compound  space group  case  functional  result
Al2GeTe  I-42d, #122  -  perturbation theory (r²SCAN)  electronic permittivity, as AMSET was given it 10.1
TiRhPtAu  I-4m2, #119  (100) surface, 7.9 Å thick film  r2SCAN  work function 4.59 eV
YTi2Ir3  P4/mmm, #123  -  r2SCAN  elastic constant (C11) 304 GPa; elastic constant (C12) 111 GPa; elastic constant (C13) 132 GPa; elastic constant (C33) 375 GPa; elastic constant (C44) 70.8 GPa; elastic constant (C66) 82.9 GPa
CsRbGeBr4  I4mm, #107  -  GW (G0W0 from r²SCAN)  calculated band gap 2.27 eV
cadmium orthosilicate (Cd2SiO4)  Fddd, #70  (111) surface, top layer Cd, then O  r2SCAN  filled surface states above valence top 0.28 eV; tensile surface stress averaged over directions 0.4 N/m
CeFeGe3  I4mm, #107  -  r2SCAN  mean on site force constant (Ce) 94 N/m; mean on site force constant (Fe) 215 N/m; mean on site force constant (Ge) 114 N/m
Co3Pt2Ni3  R3m, #160  -  PET-OMat-S (machine-learned potential)  volume 12.3 Å³ per atom
PtAuAl4  P4/mmm, #123  -  r2SCAN  plasma energy 7.7 eV; root mean square Fermi speed 1.09 ×10⁶ m/s; states of both spins at Fermi level 0.34 per eV per atom; electron phonon coupling lambda 0.39; transport electron phonon coupling 0.37; phonon energy below which half of the transport coupling lies 26 meV